DFT results

According to PET-MAD-S 1.6+D3(BJ) (machine-learned potential), monoclinic HfGe3O8 [P2, #3] has an atomic volume of 9.8 Å³ per atom.
At the DFT (PBEsol) level, a tetragonal U2RhC2(001) slab [I4/mmm, #139] (slab thickness = 12.3 Å) shows a vacuum work function of 3.14 eV.
According to r2SCAN shifted to the HSE06 gap, trigonal AlSiO3 [P-31m, #162] has an optical absorption edge at 1 μm⁻¹ (direct transitions only) of 7.20 eV, a calculated optical absorption onset relative to E_g of 0.38 eV, an optical absorption edge at 10 μm⁻¹ (direct transitions only) of 7.23 eV, a direct optical absorption coefficient α at λ = 589 nm of 0.00 per μm and an ideal solar cell efficiency η (thickness L = 0.5 μm, direct absorption) of 0.0 %.
At the r2SCAN meta-GGA level, an orthorhombic Cr2AlB2(110) slab [Cmmm, #65] (top layer Cr, then B) shows a direction-averaged surface stress (tensile positive) of 0.9 N/m.